Calculated properties

According to MACE-MPA-0 (machine-learned potential), Al2 In1 O6 Sc1 (space group R3, no. 146) has a unit cell volume (hexagonal axes) of 309.0 Å³ and a number of formula units Z of 3.